First-principles data

| compound | symmetry | system | functional | lattice thermal conductivity within one 100 nm grain (a) [W/(m K)] | lattice thermal conductivity within one 100 nm grain (b) [W/(m K)] | lattice thermal conductivity within one 100 nm grain (c) [W/(m K)] |
|---|---|---|---|---|---|---|
| monoclinic Ba<sub>4</sub>YbRu<sub>3</sub>O<sub>12</sub> | Cm | temperature: 300 K | r²SCAN | 1.8 | 1.7 | 1.7 |